LuYTl2 (space group Fm-3m)
functional: DFT (r2SCAN)
total spin moment: 0.00 μB per formula unit

BaY2NiO5 (space group Immm)
functional: DFT (PBEsol)
remark: not the ground state
total spin moment: 1.25 μB/formula unit

H4MnBi3NS6 (space group R3)
functional: DFT (r2SCAN)
remark: another spin order may be lower
net magnetic moment: 5.00 μB/formula unit

Ho2Pd2Pb (space group P4/mbm)
functional: DFT (r2SCAN)
remark: 4f moments left out
net magnetic moment: 0.00 μB/formula unit

Cs2HgPdI6 (space group I4/mmm)
functional: r2SCAN+rVV10
magnetic moment: 0.00 μB/formula unit

Y2CrSbO7 (space group Imma)
functional: r2SCAN+U
remark: the magnetic order is undecided
net magnetic moment: 3.00 μB/formula unit

Ga31ZrO48 (space group Cm)
functional: DFT (r2SCAN)
M_tot per f.u.: 0.00 μB

CaAuMnSi2 (space group I-4m2)
functional: N12
remark: another spin order may be lower
total magnetic moment: 2.62 μB/formula unit

CeAl2Ge2 (space group P-3m1)
functional: DFT (r2SCAN)
net moment: 0.00 μB/formula unit

CuCdF6 (space group R-3)
functional: DFT (r2SCAN)
total magnetic moment: 1.00 μB per formula unit

YbCrF5 (space group C2/c)
functional: r2SCAN+U
net magnetic moment: 0.00 μB per formula unit

double perovskite barium magnesium tungstate (space group Fm-3m)
functional: r2SCAN+rVV10
total magnetic moment: 0.00 μB/formula unit